- CoTi4I3 (Amm2), wavelength: 555, thickness: 200: r2SCAN, for the best-conducting or the mean polarisation (remark: above a zero of ε1 at 0.41 eV that is too damped to count) energy of the lowest plasmon for the best-conducting or the mean polarisation 16.42 eV
- YMn₂AlO₈B₂ (Pc): r2SCAN+U hole mass (at 3° from the normal to the bc plane) 7.3 m_e, hole mass (at 3° from c) 17 m_e
- Ba<sub>8</sub>Al<sub>10</sub>O<sub>5</sub>(BO<sub>3</sub>)<sub>12</sub> (P-1): r2SCAN meta-GGA electronic permittivity 2.77, ionic permittivity 5.32, refractive index 1.66, birefringence 0.056, reflectance below the gap 0.062, electronic polarisability 82.2 Å³ per formula unit
- MgCo2S4 (Fd-3m): r2SCAN meta-GGA field gradient Vzz (Mg) 0.00 ×10²¹ V/m², field gradient Vzz (Co) -1.43 ×10²¹ V/m², field gradient's asymmetry (Co) 0.00, quadrupole coupling size (Co) 14.5 MHz, highest NQR line (Co) 3.11 MHz, field gradient Vzz (S) -2.55 ×10²¹ V/m²
- Ba<sub>2</sub>AgSbO<sub>6</sub> (I4/m): r2SCAN meta-GGA nearest neighbours (Sb–O) 1.94 Å, nearest neighbours (Ag–O) 2.03 Å, nearest neighbours (Ba–O) 2.80 Å
- VW<sub>3</sub>O<sub>8</sub> (Immm), -1.2% uniaxial strain parallel to [001]: HSE06 hybrid DFT calculated band gap 0.00 eV
- TlN2F (Cm): r2SCAN+rVV10 hole density of states mass 6.1 m_e, effective density of valence states at 300 K 3.8e+20 per cm³, distance to the next valence band 2.26 eV
- Al<sub>3</sub>AsSb<sub>2</sub> (P3m1), P = 1 GPa: r2SCAN meta-GGA change in volume -1.581 %
- Mg<sub>2</sub>NiO<sub>3</sub> (Immm): r2SCAN+U mean Bader basin volume (Mg) 4.4 Å³, mean Bader basin volume (Ni) 8.6 Å³, mean Bader basin volume (O) 12.7 Å³
- SrMg<sub>2</sub>As<sub>2</sub> (P-3m1): r2SCAN + spin-orbit coupling undoped Seebeck coefficient with scattering by density of states (900 K) -220 μV/K
- Ag<sub>7</sub>Hf<sub>6</sub>F<sub>31</sub> (R-3): r2SCAN meta-GGA elastic constant (C11) 148 GPa, elastic constant (C12) 84.0 GPa, elastic constant (C13) 65.1 GPa, elastic constant (C33) 117 GPa, elastic constant (C44) 24.5 GPa, elastic constant (C14) -0.8 GPa
- FeCo<sub>5</sub> (Cmmm): r2SCAN meta-GGA density 8.86 g/cm³, cohesive energy 4.71 eV/atom, states at Fermi level 0.56 per eV per atom
- LaTaSn (P4/nmm): r2SCAN meta-GGA states at the Fermi level per eV per atom of its element (La 5d) 0.42, states at the Fermi level per eV per atom of its element (La 4f) 0.038, states at the Fermi level per eV per atom of its element (Ta 5d) 0.56, states at the Fermi level per eV per atom of its element (Sn 5s) 0.004, states at the Fermi level per eV per atom of its element (Sn 5p) 0.084
- ordered BaRhSn<sub>0.5</sub>Si<sub>0.5</sub> (P4mm): r2SCAN+rVV10 colour CIELAB (L*) 68, colour CIELAB (a*) 6, colour CIELAB (b*) 0.00, colour CIELAB (C*) 6
- PdRe<sub>2</sub>O<sub>8</sub> (C2/c): G0W0 from r2SCAN calculated excess of the least direct gap over the band gap by G0W0, before the exciton 0.00 eV
- infinite-layer CaCuO<sub>2</sub>, +2% uniaxial strain parallel to [100]: DFT (PBEsol) lowest optical phonon at the zone centre (negative if imaginary) 99.47 cm⁻¹
- InSbSe3 (P3m1), sheet, 3 layers: DFT-LDA (remark: doubtful) surface ionization energy 4.72 eV
- ZrMnO<sub>4</sub> (P2<sub>1</sub>/c), lattice fixed to that of TiMnO<sub>4</sub>: HSE06 hybrid DFT magnetic moment 0.00 μB/atom
- Ba₂AuN (R3̄m): r2SCAN+rVV10 rms displacement along one axis at 298 K (Ba) 0.132 Å, rms displacement along one axis at 298 K (Au) 0.229 Å, rms displacement along one axis at 298 K (N) 0.146 Å
- FeCl<sub>2</sub>F<sub>6</sub> (R-3), P = 6 GPa: SCAN+rVV10 magnetic moment 0.22 μB/atom
- Nb<sub>2</sub>Se<sub>5</sub> (C2/m): MACE-MPA-0 (machine-learned potential) (remark: doubtful: it relaxed to a cell whose proportions differ from the given one's by over 8%) volume 35.3 Å³/atom
- MnGa<sub>2</sub>Br<sub>6</sub> (C2/c): r2SCAN+U+rVV10 magnetic moment 0.00 μB/atom
- V<sub>3</sub>Mo<sub>2</sub>Rh (P4/mmm): r2SCAN meta-GGA interband ε2 (3 eV) 24, interband ε2 (5 eV) 14
- CaCuTeF (P4/nmm), -1.5% biaxial strain in the (001) plane: SevenNet-0 (machine-learned potential) lowest optical phonon at the zone centre (negative if imaginary) 40.28 cm⁻¹